DFT results

crystal  symmetry  theory  largest shear thickness coupling k2 [%]  largest clamped film e31f [C/m²]  largest harvesting figure [GPa]
tetragonal zirconium titanium nickel antimonide Zr2TiNi4Sb4  I-42m  r2SCAN  0.1  0.16  0.12
HoNiBi  F-43m  r2SCAN  0.4  0.25  0.3
B4 ZnO  -  r2SCAN  14.5  1.31  18.5